Calculated properties

r2SCAN on a learned potential's paths gives yttrium vacancy migration in perovskite YGaO$_3$ (ion charge: 3, path: the easiest that leads in all three directions) a migration barrier in all three directions of 3.56 eV.
r2SCAN+rVV10 on a learned potential's paths gives chlorine vacancy migration in Rb$_6$Cl$_5$ in C2/m (ion charge: -1, path: the easiest that leads in all three directions) a migration barrier in all three directions of 1.07 eV.